Computed values

r2SCAN0, of the electrons alone, at long wavelengths gives SrAl4O7 (C2/c) a linear birefringence of 0.031 and a refractive index n of 1.588. Measurements on it find a refractive index of 1.64 (at 589 nm, greatest principal value).